At the DFT (r2SCAN) level, tetragonal La2MgAu4Ge3 (#115) shows a Mg quadrupolar coupling magnitude of 3.97 MHz and a highest-frequency Mg NQR line of 1.19 MHz.
According to DFT (r2SCAN), tetragonal ScZrAl (#107) has a Zr quadrupolar coupling magnitude of 12.2 MHz, a highest-frequency Zr NQR line of 3.65 MHz, a Vzz(Al) of -1.83 ×10²¹ V/m², an electric field gradient asymmetry η at the aluminum nucleus of 0.00, an Al quadrupolar coupling magnitude of 6.48 MHz and a highest-frequency Al NQR line of 1.94 MHz.
At the DFT (r2SCAN) level, Sc2Ti2Sn2N (I4/mmm) shows a Ti quadrupolar coupling magnitude of 45.5 MHz, a highest-frequency Ti NQR line of 9.72 MHz, a Vzz(Sn) of -2.23 ×10²¹ V/m², an electric field gradient asymmetry η at the tin nucleus of 0.09, a Vzz(N) of 1.62 ×10²¹ V/m² and an electric field gradient asymmetry η at the nitrogen nucleus of 0.11.
According to DFT (r2SCAN), tetragonal Cs2MgH4 (#139) has a Mg quadrupolar coupling magnitude of 10.4 MHz and a highest-frequency Mg NQR line of 3.12 MHz.
At the DFT (r2SCAN) level, hexagonal ordered ScAs0.5P0.5 (#194) shows an As quadrupolar coupling magnitude of 3.81 MHz, a highest-frequency As NQR line of 1.91 MHz, a Vzz(P) of 0.17 ×10²¹ V/m² and an electric field gradient asymmetry η at the phosphorus nucleus of 0.00.
At the DFT (r2SCAN) level, rhombohedral La3Ni2 (#167) shows a Ni quadrupolar coupling magnitude of 17.8 MHz and a highest-frequency Ni NQR line of 8.88 MHz.
According to r2SCAN+rVV10, monoclinic Sr6SbAs2I3 (#12) has an As quadrupolar coupling magnitude of 28.4 MHz and a highest-frequency As NQR line of 14.2 MHz.
According to DFT (r2SCAN), Y2ScSbO7 (Imma) has a Sb quadrupolar coupling magnitude of 157 MHz and a highest-frequency Sb NQR line of 46.0 MHz.
At the DFT (r2SCAN) level, RbAcCr2O8 (P-3m1) shows a Cr quadrupolar coupling magnitude of 3.35 MHz, a highest-frequency Cr NQR line of 1.68 MHz, a Vzz(Ac) of -35.1 ×10²¹ V/m² and an electric field gradient asymmetry η at the actinium nucleus of 0.00.
According to DFT (r2SCAN), tetragonal Li4BaN2 (#141) has a N quadrupolar coupling magnitude of 0.535 MHz and a highest-frequency N NQR line of 0.532 MHz.
At the DFT (r2SCAN) level, Hf2NiAs (P21/m) shows an As quadrupolar coupling magnitude of 15.5 MHz and a highest-frequency As NQR line of 7.74 MHz.
At the DFT (r2SCAN) level, Zr10In3Sb3 (P-62m) shows a Sb quadrupolar coupling magnitude of 127 MHz and a highest-frequency Sb NQR line of 33.9 MHz.
According to r2SCAN+rVV10, monoclinic Rb2Li2CeTe4 (#12) has a Li quadrupolar coupling magnitude of 0.030 MHz and a highest-frequency Li NQR line of 0.015 MHz.
At the r2SCAN+rVV10 level, monoclinic C11H8Cl2N2OZn (#15) shows a Zn quadrupolar coupling magnitude of 5.28 MHz, a highest-frequency Zn NQR line of 1.47 MHz, a Vzz(O) of -18.4 ×10²¹ V/m², an electric field gradient asymmetry η at the oxygen nucleus of 0.32, an O quadrupolar coupling magnitude of 11.4 MHz and a highest-frequency O NQR line of 3.35 MHz.
At the DFT (r2SCAN) level, CsBa2Mn2H11 (I4/mmm) shows a Ba quadrupolar coupling magnitude of 10.1 MHz, a highest-frequency Ba NQR line of 5.04 MHz, a Vzz(Mn) of 2.90 ×10²¹ V/m², an electric field gradient asymmetry η at the manganese nucleus of 0.00, a Mn quadrupolar coupling magnitude of 23.1 MHz and a highest-frequency Mn NQR line of 6.94 MHz.
At the DFT (r2SCAN) level, orthorhombic LaCoGe (#62) shows a Co quadrupolar coupling magnitude of 44.9 MHz, a highest-frequency Co NQR line of 9.35 MHz, a Vzz(Ge) of 2.35 ×10²¹ V/m², an electric field gradient asymmetry η at the germanium nucleus of 0.80, a Ge quadrupolar coupling magnitude of 11.2 MHz and a highest-frequency Ge NQR line of 1.76 MHz.